Computed values

According to r2SCAN, UWB4 in Cmmm, #65 has an energy above hull of 0.0 meV/atom, a cohesive energy of 6.91 eV/atom, a states at Fermi level of 0.38 per eV per atom, an unenhanced Sommerfeld coefficient of 5.34 mJ/(mol K²), a density of 12.17 g/cm³ and a formation energy with spin-orbit coupling of -0.559 eV/atom. At the harmonic phonons in HSE06+D3 (as a correction to r2SCAN+rVV10's) level, YInSe3 in Cmc21 shows a ratio of the lowest phonon gap's upper edge to its lower (1 if there is no gap) by HSE06 of 1, a zero-point energy by HSE06 of 25.8 meV per atom, a vibrational entropy at 298 K by HSE06 of 197.5 J/(mol K) and a harmonic heat capacity at 298 K by HSE06 of 119.0 J/(mol K). At the r2SCAN level, MgZrIrGa in F-43m, #216 shows a lowest optical phonon at the zone centre (negative if imaginary) of 136.0 cm⁻¹, a mean linear thermal expansion coefficient at 300 K of 10.18 10⁻⁶/K, a mean Grüneisen parameter at 300 K of 1.976, a heat capacity at constant pressure at 300 K of 94.16 J/(mol K) and an entropy at 298.15 K of 127.56 J/(mol K). According to PBEsol+DMFT, BaNi2Ga2 in C2/m has an electronic heat capacity coefficient γ of 8.255 mJ/(mol K²).